Calculated properties

Fe2NiPt (P4/mmm) by r2SCAN meta-GGA => unit cell volume (4 atoms) 50.32 Å³
Ca3SnF2 (Cmcm) by r2SCAN meta-GGA => unit cell volume (24 atoms) 548.6 Å³
SnCdCuAgSe4 (I-4, No. 82) by DFT (PBEsol) => unit cell volume 409.7 Å³, number of atoms in the cell 16, volume per atom 25.61 Å³
YMgIn (P-62m) by r2SCAN meta-GGA => unit cell volume 228.7 Å³, number of formula units Z 3, volume per atom 25.41 Å³
KSr4 (R-3m) by HSE06 hybrid DFT => unit cell volume (hexagonal axes) 898.7 Å³, number of atoms in the cell 15
NdLi2Te2 (P-3m1, No. 164) by DFT (PBEsol) => unit cell volume (15 atoms) 383.9 Å³
high-temperature tetragonal niobium oxyphosphate by r2SCAN meta-GGA => unit cell volume (Z = 2) 170.2 Å³
In2AgSn2 (P-3m1) by r²SCAN+D3(BJ) => unit cell volume (Z = 1) 130.0 Å³, volume per atom 26.00 Å³
PdNa2H6 (Fm-3m, No. 225) by r²SCAN+rVV10 => unit cell volume (Z = 4) 375.1 Å³
full-Heusler AlMn2V by DFT (PBEsol) (remark: doubtful) => unit cell volume 189.3 Å³, number of atoms in the cell 16
NiSi2 (Fm-3m) by optB86b-vdW => unit cell volume (Z = 4) 160.1 Å³, volume per atom 13.34 Å³
ferruccite (sodium tetrafluoroborate) by PBE+D3 => unit cell volume 293.5 Å³, number of formula units Z 4, volume per atom 12.23 Å³
Al6NiTi (C2, No. 5) by DFT (PBEsol) => unit cell volume (48 atoms) 707.4 Å³
wurtzite BP (P63mc) by PBE+D3(BJ) => unit cell volume 45.66 Å³, number of formula units Z 2, volume per atom 11.42 Å³
α′-InAg3 by BEEF-vdW => unit cell volume (Z = 1) 79.20 Å³
Pt2K4Te3Se (Cm, No. 8) by MS-PBEl => unit cell volume (20 atoms) 656.5 Å³
bismuth selenobromide (R3m, No. 160) by HSE06+D3(BJ) => unit cell volume (hexagonal axes, Z = 3) 273.7 Å³
pyrite-type platinum diantimonide by DFT (PBE) => unit cell volume 280.5 Å³, number of formula units Z 4
VZrGe (P4/nmm, No. 129) by r2SCAN meta-GGA => unit cell volume 101.9 Å³, number of formula units Z 2
LaNi4Be (P-6m2) by r2SCAN meta-GGA => unit cell volume 81.36 Å³, number of atoms in the cell 6
AlGaIn2P4 (Pc, No. 7) by r²SCAN+rVV10 => unit cell volume 363.0 Å³, number of formula units Z 2, volume per atom 22.69 Å³
FePtPdNi (P2/m) by EAM (force field) => unit cell volume 51.29 Å³, number of atoms in the cell 4
ZnSr3O4 (Cmmm, No. 65) by MACE-MPA-0 (machine-learned potential) => unit cell volume 257.3 Å³, number of formula units Z 2
Zr4Mg3N7 (I4/mmm, No. 139) by r2SCAN meta-GGA => unit cell volume 320.6 Å³, number of atoms in the cell 28